Simulation summary

We ran DFT (PBEsol) on ZnSn [C2/m] and found that its D(E) averaged from about 0.2 eV below to about 0.2 eV above EF is 0.388 states/eV per atom. We ran TASK on a sheet of HfSnS4 and found that its electron affinity χ is 5.3 eV. We ran DFT (PBEsol) on Mg2Zn2SSe3 [R3m] (lattice fixed to that of Cd2Zn2SSe3) and found that its min. optical phonon freq. at Γ (imag. as negative) is 41.44 1/cm. We ran r²SCAN+rVV10 on a Ti2AlN (0001)/Ca3VN3 (010) junction (remark: this method failed a lab check: work of separation) and found that its work of separation W_sep is 2.16 J/m².